compound	space group	system	functional	remark	result
AgInGeTe<sub>4</sub>	#82	-	HSE06	-	calculated E<sub>g</sub> 1.35 eV
Y<sub>3</sub>Sc<sub>2</sub>InN<sub>6</sub>	#10	-	LDA	doubtful: it includes the strain energy of another functional's geometry	mixing energy relative to Sc<sub>5</sub>InN<sub>6</sub> and Y<sub>5</sub>InN<sub>6</sub> in the P2/m structure 55.30 meV per atom
BaFe2Ge2	I4/mmm	-	r²SCAN	-	highest magnetic moment on any atom 2.77 μ_B; spontaneous magnetization 0.00 T; magnitude of the spin polarization at the Fermi level 0.00 %; energy of the lowest non-ferromagnetic order relative to the ferromagnetic state -96.7 meV per magnetic atom
BaPt<sub>4</sub>Ga<sub>6</sub>	#187	-	r²SCAN	-	Ba 5p orbital occupancy per atom 5.9; centroid of the occupied Ba 5p PDOS (E<sub>F</sub> = 0) -13.13 eV; Pt 5d orbital occupancy per atom 9.0; centroid of the occupied Pt 5d PDOS (E<sub>F</sub> = 0) -3.70 eV; Ga 4s orbital occupancy per atom 1.2; centroid of the occupied Ga 4s PDOS (E<sub>F</sub> = 0) -6.54 eV
Ta<sub>2</sub>Nb<sub>2</sub>Ni<sub>2</sub>Pt<sub>3</sub>	#65	-	r²SCAN	-	E<sub>f</sub> -0.56 eV per atom
HfTiO<sub>4</sub>	#88	Ti interstitial (Ti<sub>i</sub>)	HSE06	further charges may be stable	trap level E<sub>t</sub> − E<sub>v</sub> (+1/0) 4.53 eV; trap depth E<sub>c</sub> − E<sub>t</sub> (+1/0) 0.44 eV
TaPt<sub>2</sub>	#63	-	r²SCAN	-	λ 0.41; relative contribution of the three lowest phonon branches to λ 39 %; superconducting T<sub>c</sub> 0.22 K; anisotropic T<sub>c</sub> 0.28 K; superconducting transition temperature from the McMillan formula 0.26 K; critical temperature T<sub>c</sub> estimated with the Allen–Dynes equation 0.27 K
Ta<sub>2</sub>Ru<sub>3</sub>Ga	#65	-	r²SCAN	-	ħω_p 3.58 eV; root-mean-square Fermi velocity 3.65 ×10⁵ m/s; product of electrical resistivity ρ and carrier mean free path λ 15.4 ×10⁻¹⁶ Ω m²; minimum plasma energy ħω_p 1.61 eV; largest principal value of ω<sub>p</sub> 4.91 eV; resistivity × MFP along the best axis 8.19 ×10⁻¹⁶ Ω m²
Mg<sub>3</sub>Fe<sub>3</sub>(PO<sub>4</sub>)<sub>4</sub>	#1	-	r²SCAN	-	shear modulus 35 GPa; E-modulus 91 GPa
SbS2	C2/m	-	r2SCAN+rVV10	-	shear modulus 17 GPa; E-modulus 42 GPa
C20H30Cl2O2P2Pt	P-1	-	r2SCAN+rVV10	-	second-order elastic constant C<sub>44</sub> 7.4 GPa; second-order elastic constant C<sub>55</sub> 3.1 GPa; second-order elastic constant C<sub>66</sub> 6.3 GPa; second-order elastic constant C<sub>14</sub> 2.1 GPa; second-order elastic constant C<sub>15</sub> 0.1 GPa; second-order elastic constant C<sub>16</sub> 0.5 GPa
Ba<sub>2</sub>Ge<sub>2</sub>Si	#12	-	r²SCAN	-	unscreened Drude plasma frequency ħω_p 2.61 eV; smallest principal value of unscreened ħω_p 1.33 eV; energy of the lowest plasmon mode 11.15 eV; solar absorptance α<sub>s</sub> (opaque) 55 %; visible light transmission (VLT) through a 10 nm film 37 %; width of the photon-energy range with hyperbolic dispersion 0.00 eV
KGdMnSe<sub>3</sub>	#63	-	r2SCAN+rVV10	-	Mn–Se nearest-neighbor distance 2.47 Å; Gd–Se nearest-neighbor distance 2.89 Å; K–Se nearest-neighbor distance 3.32 Å
WFe<sub>5</sub>	#123	-	r2SCAN+SOC	-	magnetization due to electron spin 1.85 T
YCu<sub>4</sub>Al<sub>2</sub>	#139	-3.6% biaxial strain in the (001) plane	GGA-PBEsol	-	cell volume per atom 13.8 Å³/atom
C<sub>10</sub>H<sub>20</sub>CuN<sub>2</sub>O<sub>6</sub>	#14	-	r2SCAN+rVV10	-	spontaneous magnetization 0.034 T